First-principles data

According to PBEsol+D3, Ga4PN3 in P-43m has a unit-cell volume of 108.9 Å³ and a number of formula units Z of 1.
At the PBEsol level, ThCr2Si2-type BaCo2As2 shows a unit-cell volume of 187.8 Å³, a number of formula units Z of 2 and a volume per atom of 18.78 Å³.
At the PET-OMat-S (machine-learned potential) level, ordered GaP0.75As0.25 in Cm, monoclinic shows a unit-cell volume (16 atoms) of 345.2 Å³.
According to PET-OMat-S (machine-learned potential), Nb4Al3 in I4/mmm, tetragonal has a unit-cell volume (14 atoms) of 247.2 Å³.
At the r2SCAN level, Ga6P2BiSb3 in P3m1 shows a unit-cell volume of 316.5 Å³ and a number of atoms in the cell of 12.
At the rVV10 level, Sn2BiTaO6 in Pmm2 shows a unit-cell volume (10 atoms) of 169.9 Å³.
According to PET-OMat-S (machine-learned potential), TaWRh4Ni2 in C2, monoclinic has a unit-cell volume (48 atoms) of 663.6 Å³.
At the PET-OMAD-S (machine-learned potential) level, Hf3In in Fmmm shows a unit-cell volume of 338.4 Å³ and a number of formula units Z of 4.
At the r2SCAN+U level, Ca2NiPoO6 in P21/c, monoclinic shows a unit-cell volume of 246.2 Å³, a number of formula units Z of 2 and a volume per atom of 12.31 Å³.
At the vdW-DF-cx level, ordered Ti0.5Zr0.5O2 in P-4m2, tetragonal shows a unit-cell volume of 63.10 Å³, a number of atoms in the cell of 6 and a volume per atom of 10.52 Å³.
At the vdW-DF-cx level, Sn2HgSeTe2 in Imm2, orthorhombic shows a unit-cell volume of 347.7 Å³, a number of atoms in the cell of 12 and a volume per atom of 28.97 Å³.
According to r2SCAN, Zr4ZnGa3 in Pmm2, orthorhombic has a unit-cell volume (Z = 1) of 153.8 Å³.
At the r2SCAN+rVV10 level, YOBr in P4/nmm, tetragonal shows a unit-cell volume (6 atoms) of 120.8 Å³.
At the r2SCAN+rVV10 level, NaPbSbTe3 in Cm shows a unit-cell volume (Z = 2) of 387.7 Å³ and a volume per atom of 32.31 Å³.
At the r2SCAN+D4 level, 1T-HfS2 in P-3m1 shows a unit-cell volume of 68.34 Å³ and a number of formula units Z of 1.
According to r2SCAN, Mo4CoPtNi2 in P4/mmm, tetragonal (remark: doubtful) has a unit-cell volume (Z = 1) of 108.2 Å³.
According to HSE03, ScZrIr2 in P4/mmm, tetragonal has a unit-cell volume (Z = 1) of 68.54 Å³.
According to r2SCAN, CoIr in Cm, monoclinic has a unit-cell volume of 153.0 Å³, a number of formula units Z of 6 and a volume per atom of 12.75 Å³.
At the HSE06 level, CdHgZn4S6 in P3m1, trigonal shows a unit-cell volume of 261.7 Å³, a number of atoms in the cell of 12 and a volume per atom of 21.81 Å³.
At the vdW-DF2 level, Ta7Ru in I4/mmm shows a unit-cell volume of 298.1 Å³ and a number of formula units Z of 2.
At the PBEsol level, Pb2Zn2Se3Te in Pm shows a unit-cell volume of 223.6 Å³ and a number of atoms in the cell of 8.
According to PET-OMat-S (machine-learned potential), SrI2 in Fm-3m, cubic has a unit-cell volume (Z = 4) of 526.2 Å³ and a volume per atom of 43.85 Å³.
At the Stillinger-Weber (force field) level, Zn3S2Te in I-4m2, tetragonal shows a unit-cell volume (12 atoms) of 273.7 Å³ and a volume per atom of 22.81 Å³.
According to PET-OMat-S (machine-learned potential), IrCoAl2 in P21 has a unit-cell volume of 106.7 Å³ and a number of atoms in the cell of 8.